Simulation summary

Compound	Space group	System	Method	Remark	Result
chalcopyrite ZnSnP₂	I4̄2d	-	r2SCAN meta-GGA	-	hole mass (in the ab plane) 0.41 m_e; hole mass (along c) 0.42 m_e
Bi4MgS7	P-3m1	-	r2SCAN+rVV10	-	net magnetic moment 0.00 μB per atom
NbVCoPt	Pmmm	-	r2SCAN meta-GGA	-	field gradient Vzz (Nb) 1.38 ×10²¹ V/m²; field gradient's asymmetry (Nb) 0.67; quadrupole coupling size (Nb) 10.7 MHz; highest NQR line (Nb) 1.72 MHz; field gradient Vzz (V) -1.84 ×10²¹ V/m²; field gradient's asymmetry (V) 0.29
SrY₂Si₃O₁₀	P1̄	n-type conduction	r2SCAN + spin-orbit coupling	-	Seebeck coefficient at 900 K (doping 1e+18 per cm³) -547 μV/K; Seebeck coefficient at 900 K (doping 1e+19 per cm³) -350 μV/K; Seebeck coefficient at 900 K (doping 1e+20 per cm³) -164 μV/K; Seebeck coefficient at 900 K (doping 1e+21 per cm³) -27 μV/K
La₂PtSi₃	C2	-	GGA-PBEsol	-	calculated band gap 0.00 eV
SrCuGa	P6̄2m	-	r2SCAN meta-GGA	-	mean Bader charge (Sr) 1.27 e; mean Bader charge (Cu) -0.76 e; mean Bader charge (Ga) -0.51 e
Sr3Al2As4	C2/c	As vacancy, site 8f at 0.16 0.08 0.57	r2SCAN+rVV10 with HSE06 band edges	further charges may be stable	transition level above valence band (+2/+1) 0.14 eV; transition level below conduction band (+2/+1) 1.64 eV; transition level above valence band (+1/0) 1.08 eV; transition level below conduction band (+1/0) 0.70 eV; transition level above valence band (0/-1) 1.35 eV; transition level below conduction band (0/-1) 0.42 eV
LiAg₃Ir₂O₆	C2/m	-	r2SCAN meta-GGA	-	elastic constant (C11) 125 GPa; elastic constant (C12) 77.3 GPa; elastic constant (C13) 96.6 GPa; elastic constant (C22) 116 GPa; elastic constant (C23) 87.8 GPa; elastic constant (C33) 307 GPa
LaY₃Cr₄O₁₂	Pm	-	r2SCAN+U	-	formation energy -3.21 eV per atom
K₂Cu₃InF₁₂	C2/m	-	HSE06 hybrid DFT	-	calculated band gap 0.00 eV
TlPdI₂Br₆	P1	-	r2SCAN+rVV10	-	energy above hull 97 meV/atom; cohesive energy 2.15 eV/atom; density 4.83 g/cm³; formation energy with spin-orbit coupling -0.274 eV/atom
crystalline Hf₃NbC₄ gate electrode on a-Al₂O₃, with 4.5 interfacial O atoms per nm²	-	-	r2SCAN with HSE06 band edges	a learned potential made the glass; doubtful	hole barrier 4.435 eV
NaCuHgSnS₄	I4̄	at the lattice parameters of AgCuHgSnS₄	HSE06 hybrid DFT	-	calculated band gap 1.38 eV
Sc4SiPS2	Cccm	-	PET-OMat-S (machine-learned potential)	-	volume 18.7 Å³ per atom
Ag₂CrV₂S₆	C2/m	-	r2SCAN meta-GGA	-	volume 19.9 Å³ per atom
ZnAl₂GeSb₄	I4̄	-	r2SCAN+rVV10	-	net magnetic moment 0.00 μB per atom
4Hb-TaS₂	P6₃/mmc	-2.25% biaxial (112̄0) strain at constant perpendicular cell length	DFT-LDA	-	calculated band gap 0.00 eV
NbMoB2	Pmc21	-	r2SCAN meta-GGA	-	elastic constant (C11) 560 GPa; elastic constant (C12) 161 GPa; elastic constant (C13) 191 GPa; elastic constant (C22) 511 GPa; elastic constant (C23) 196 GPa; elastic constant (C33) 507 GPa
(331)-oriented vacancy-ordered double perovskite Cs₂SnI₆ surface	-	top layer CsI₃, then Sn, from the bulk band edges	r2SCAN+rVV10	-	surface electron affinity 5.44 eV
Ta₂V₀.₃₃₃Mg₀.₆₆₇O₆	P4₂/mnm	chemically disordered alloy	r2SCAN+U	-	mixing energy 0.1 meV/atom; interaction parameter 0.005 eV per shared site; net spin moment 0.00 μB/atom; density 7.90 g/cm³; volume above Vegard's law 0.0 %
LaYAuPd	F4̄3m	-	rVV10	-	formation energy -0.81 eV per atom
tetragonal BaCoS₂	P4/nmm	-	GGA-PBEsol	-	net magnetic moment 0.03 μB per atom
oP10-FeB₄	-	double counting: fixed, bands: r2scan, kelvin: 600	r2SCAN+DMFT at 600 K with a fixed double counting	-	magnetic ions' share of the states at the poorer edge of the gap by DMFT, taken as 0 if there is no gap or a wide band sets it 0.00 %
P21/m Ir4Si5(10-1) on Fm-3m Cu(110)	-	-	r2SCAN+rVV10	-	work of separation 3.30 J/m²; shortest distance across 2.41 Å; contact potential 0.0876 eV
MgIrRhAl	F4̄3m	+1% (001) biaxial strain	HSE06 hybrid DFT	-	density of states within about 0.2 eV of the Fermi level 0.206 states/eV per atom; mean Fermi velocity 11.66 10⁵ m/s
MgSn₂Se₃	C2/c	-	vdW-DF-cx	doubtful: it includes the strain energy of another functional's geometry	energy relative to the Immm order 3.122 meV/atom
NaKTe	P6̄2m	-	N12	-	mean electron effective mass 0.19 electron masses
YMnCoP2	I-4m2	-	r2SCAN meta-GGA	-	resistivity times mean free path along worst axis 20.5 ×10⁻¹⁶ Ω m²
PbMn₂F₆	P3̄1m	-	PET-OMat-S (machine-learned potential)	-	elastic constant C44 30.26 GPa; Poisson's ratio (Hill average) 0.337; longitudinal speed of sound in a polycrystal 4.234 km/s; transverse speed of sound in a polycrystal 2.102 km/s; elastic Debye temperature 277.5 K
MgCd2ZnSO3	Pm	+1.6% uniaxial strain along [010], other dimensions held	HSE06 hybrid DFT	-	lowest optical phonon at the zone centre (negative if imaginary) 68.21 cm⁻¹
CaCd₂O₃	Cmmm	-	r2SCAN meta-GGA	-	volume 14.9 Å³ per atom
fresnoite (Ba₂TiSi₂O₈)	-	-	r2SCAN meta-GGA	-	largest shear thickness coupling k2 25.4 %; largest clamped film e31f 1.09 C/m²; largest harvesting figure 9.4 GPa